Calculations on AsCl5Li8 in C2/m, no. 12 with HSE06 hybrid DFT yield a calculated energy gap of 3.96 eV.

Calculations on GaMg14Si in Amm2, no. 38 with r2SCAN meta-GGA yield a ρλ product along the least favorable axis of 17.8 ×10⁻¹⁶ Ω m².

Calculations on Te vacancy in CdInSbTe in R3m with DD-RSH-CAM (remark: further charges may be stable) yield a (+2/0) level relative to the valence band maximum of 0.59 eV and a (+2/0) level's depth below the conduction band minimum of 0.39 eV.

With r2SCAN+rVV10, we obtain for NaRb2Te4U in P2/m, no. 10 an effective mass of electrons along the crystallographic b axis of 1.2 m_e and an effective mass of conduction electrons along a direction inclined 2° to the reciprocal lattice vector a* of 23 m_e.

With r2SCAN+rVV10 with HSE06 band edges, we obtain for an orthorhombic NiSi(001) contact to cubic CaO(100) (remark: this method failed a lab check: a barrier's change between two metals on one substrate) an electron injection barrier of 0.773 eV and a hole injection barrier of 4.54 eV.

With r2SCAN+U, we obtain for Bi4CoFe3O12 in P1, no. 1 a pressure derivative of the band gap of -13.5 meV/GPa, a calculated dE_g/d ln V of 1.43 eV, a slope of ln(magnetic moment) vs. ln(volume) of 0.19 and a modulus of hydrostatic compression of 106 GPa.

Calculations on Cd2NpO8Pa in Cmmm, no. 65 with HSE06 hybrid DFT yield a calculated energy gap of 2.55 eV.

Calculations on Mg3Mn3Se4Te2 in P3m1, no. 156 (+3% isotropic strain within the (0001) plane) with DFT (PBEsol) (remark: not the ground state) yield a lowest zone-center optical phonon frequency (negative if imaginary) of 22.97 cm-1.

With PET-OMat-S (machine-learned potential), we obtain for Co6PdRu in Pmm2, no. 25 a lowest zone-center optical phonon frequency (negative if imaginary) of 101.2 cm-1.

Calculations on Ge2Ni2Y in I4/mmm, no. 139 with r2SCAN meta-GGA yield a ħω_p of 4.93 eV, an rms band velocity at the Fermi level of 5.00 ×10⁵ m/s, a ρ0 × λ of 11.2 ×10⁻¹⁶ Ω m², a min. plasma freq. of 4.46 eV, a Drude plasma energy (maximum over directions) of 5.76 eV and a resistivity–mean free path product along the best axis of 9.25 ×10⁻¹⁶ Ω m².

Calculations on a neutral magnesium monovacancy in MgSSeZn in R3m, no. 160 (Mg-rich conditions) with r2SCAN meta-GGA yield a variation of the total magnetic moment of 0.0 Bohr magnetons.

With r2SCAN meta-GGA, we obtain for AlPdTb in P-62m, no. 189 a temperature coefficient of resistance (TCR) at room temperature of 0.35 % per K, an electrical resistivity at 77 K of 7.1 uOhm cm, a 8 nm wire resistivity at room temperature along the best of three axes of 28 uOhm cm, an electronic mean free path λ at room temperature weighted by contribution to the current of 4.3 nm, a Drude relaxation time at room temperature of 8.7 fs and a κe (Wiedemann–Franz, 300 K) of 19 W m-1 K-1.

Calculations on a (201) slab of Ag3CaGa2 in Cmmm, no. 65 with r2SCAN meta-GGA yield a work function Φ of 3.88 eV.

With r2SCAN+D4, we obtain for the (001) surface of KLiO in Cmce (12.8 Å film) a γ_surf of 0.99 J/m².

With r2SCAN meta-GGA, we obtain for BaGaAlO4 in C2 a NLO coefficient d_powder of 0.82 pm/V, a maximum SHG coefficient d for parallel pump and harmonic polarizations of 1.32 pm/V and a Miller's ratio of 0.098 pm/V.

Calculations on Ca2TaIr3 in P63/mmc with r2SCAN meta-GGA yield a 3d-projected local density of states at the Fermi level per eV per calcium atom of 0.21, a 5d-projected local density of states at the Fermi level per eV per tantalum atom of 0.81 and a 5d-projected local density of states at the Fermi level per eV per iridium atom of 0.39.